When Au2BiCaSb (space group P21/m) is calculated with r²SCAN+rVV10, the worst-axis resistivity scaling figure of merit ρ_0 × λ is 120 ×10⁻¹⁶ Ω m².
When MnPdSi2Y (space group I-4m2) is calculated with r2SCAN, the worst-axis resistivity scaling figure of merit ρ_0 × λ is 36.2 ×10⁻¹⁶ Ω m².
When La5O12Ti2 (space group C2/m) is calculated with r2SCAN, the worst-axis resistivity scaling figure of merit ρ_0 × λ is 178 ×10⁻¹⁶ Ω m² and the transport spin polarization P_t is -98 %.
When TmAu (space group Cmcm) is calculated with r2SCAN, the worst-axis resistivity scaling figure of merit ρ_0 × λ is 16.9 ×10⁻¹⁶ Ω m².
We ran r2SCAN on Y2Cu2Ag (space group P4/mbm) and found that its worst-axis resistivity scaling figure of merit ρ_0 × λ is 15.1 ×10⁻¹⁶ Ω m².
When Zn11In (space group I41/amd) is calculated with r2SCAN, the worst-axis resistivity scaling figure of merit ρ_0 × λ is 16.4 ×10⁻¹⁶ Ω m².
When Sc4W2In3C3 (space group C2/c) is calculated with r2SCAN, the worst-axis resistivity scaling figure of merit ρ_0 × λ is 109 ×10⁻¹⁶ Ω m².
We ran r2SCAN on As4Ni5 (space group C2/m) and found that its worst-axis resistivity scaling figure of merit ρ_0 × λ is 18.6 ×10⁻¹⁶ Ω m².
When HfV2Ru5B2 (space group P4/mbm) is calculated with r2SCAN, the worst-axis resistivity scaling figure of merit ρ_0 × λ is 85.4 ×10⁻¹⁶ Ω m².
When Cl8Pa2Tl (space group P-1) is calculated with r²SCAN+rVV10, the worst-axis resistivity scaling figure of merit ρ_0 × λ is 957 ×10⁻¹⁶ Ω m² and the transport spin polarization P_t is 100 %.
When La4OZn2 (space group I4/mmm) is calculated with r2SCAN, the worst-axis resistivity scaling figure of merit ρ_0 × λ is 35.7 ×10⁻¹⁶ Ω m².
When CMo2Si2Th (space group P4/mmm) is calculated with r2SCAN, the worst-axis resistivity scaling figure of merit ρ_0 × λ is 16.9 ×10⁻¹⁶ Ω m².
When AuLa2Pt (space group Amm2) is calculated with r2SCAN, the worst-axis resistivity scaling figure of merit ρ_0 × λ is 14.2 ×10⁻¹⁶ Ω m².
We ran r2SCAN on Ga2PtTi (space group Cmcm) and found that its worst-axis resistivity scaling figure of merit ρ_0 × λ is 22.0 ×10⁻¹⁶ Ω m² and its transport spin polarization P_t is 6 %.
When Cr2O6Si (space group Pnnm) is calculated with r²SCAN+U, the worst-axis resistivity scaling figure of merit ρ_0 × λ is 279 ×10⁻¹⁶ Ω m² and the transport spin polarization P_t is 100 %.
When IrLa2Zn (space group Amm2) is calculated with r2SCAN, the worst-axis resistivity scaling figure of merit ρ_0 × λ is 22.8 ×10⁻¹⁶ Ω m².